Ba6Gd2W3O18 (#148), temperature: 300 by Boltzmann equation in the hybrid HSE06 -> mean width of the phonons, as a share of their frequency, in HSE06 at 300 K 5.1 %, share of the lattice thermal conductivity that is tunnelling between modes at 300 K by the Boltzmann equation in HSE06 44.30 %